DFT results

We ran PET-OMat-S (machine-learned potential) on monoclinic Sn2Ge8S2TeSe7 (Pm, No. 6) and found that its enthalpy of formation is -0.25 eV atom⁻¹.

We ran SevenNet-l3i5 (machine-learned potential) on BaAg2F8 (I422) and found that its enthalpy of formation is -1.89 eV atom⁻¹.

We ran rev-vdW-DF2 on triclinic Zr3Se3S2Te (P1, No. 1) (remark: doubtful: it includes the strain energy of another functional's geometry) and found that its enthalpy of formation is -1.39 eV atom⁻¹.

We ran r²SCANh on monoclinic Hg2Zn3S5 (C2, No. 5) and found that its enthalpy of formation is -0.70 eV atom⁻¹.

We ran SevenNet-l3i5 (machine-learned potential) on tetragonal Lu4Pd5In (P4/mmm, No. 123) and found that its enthalpy of formation is -0.90 eV atom⁻¹.

We ran HSE06 hybrid DFT on tetragonal LiNiGa6 (P4/mmm, No. 123) and found that its enthalpy of formation is -0.22 eV atom⁻¹.

When cubic Mg2SnSe4 (Fd-3m, No. 227) is calculated with HSE06 hybrid DFT (remark: doubtful: it includes the strain energy of another functional's geometry), the enthalpy of formation is -0.93 eV atom⁻¹.

When YbCdSn (P-62m) is calculated with r2SCAN meta-GGA (remark: doubtful), the enthalpy of formation is -0.57 eV atom⁻¹.